formula	symmetry	measured	theory	result
LiAu2Ga4	R-3m	-	a learned potential, quasi-harmonic to first order, at constant pressure, on a structure that the potential relaxed and DFT didn't	C$_p$ at 300 K (MLIP) 171.5 J/(mol K)
Sc-Mg-Pd-Ag compound Sc$_3$Mg$_3$Pd$_2$Ag	#189	-	a learned potential, harmonic, at constant volume, on a structure that the potential relaxed and DFT didn't	harmonic heat capacity at 298 K by a learned potential 211.5 J/(mol K)
Co-Os-Al compound Co$_3$OsAl$_4$	#229	-	PET-OMAD-S (machine-learned potential)	mean coefficient of linear thermal expansion at T = 300 K 8.628 10⁻⁶/K; mode-averaged Grüneisen parameter at T = 300 K 1.671; C$_P$(T = 300 K) 175.68 J/(mol K); entropy S at T = 298.15 K 181.52 J/(mol K)
zinc-blende aluminum monophosphide (AlP)	-	linear thermal expansion coefficient 4.5 10⁻⁶/K (300 K), heat capacity 42 J/(mol K) (zincblende, 298.15 K), standard entropy 47.3 J/(mol K) (zincblende, 298.15 K)	PET-OMAD-S (machine-learned potential)	mean coefficient of linear thermal expansion at T = 300 K 2.861 10⁻⁶/K; mode-averaged Grüneisen parameter at T = 300 K 0.423; C$_P$(T = 300 K) 41.48 J/(mol K); entropy S at T = 298.15 K 43.00 J/(mol K)